r²SCAN run on monoclinic Y3UZr2N6 (space group C2/m) finished: cell volume = 326.6 Å³, number of formula units Z = 2
LDA run on orthorhombic CaPbTi2O6 (space group Amm2) (remark: doubtful: it relaxed to a cell whose proportions differ from the given one's by over 8%) finished: cell volume (Z = 2) = 235.2 Å³
MACE-MPA-0 (machine-learned potential) run on monoclinic Fe3Rh3AsP2 (space group Pm) finished: cell volume (Z = 1) = 117.5 Å³
r²SCAN run on monoclinic Hf3O5 (space group P2_1/c) finished: cell volume = 412.2 Å³, number of formula units Z = 4